In2GaAsBi2 (Cm) by DFT-r2SCAN -> unit cell volume 318.0 Å³, number of atoms in the cell 12, volume per atom 26.50 Å³
AlS (P-3m1) by r²SCAN+rVV10 -> unit cell volume 87.80 Å³, number of atoms in the cell 4
Ti2IrRh3Sn2 (C222) by r²SCAN+SOC -> volume of the unit cell (Z = 2) 249.1 Å³
Sc2HfO (Cmmm) by DFT-HSE06 -> conventional cell volume (Z = 2) 139.3 Å³